Ba2Ag [I4/mmm]; DFT (LDA); unit-cell volume 229.9 Å³; number of atoms in the cell 6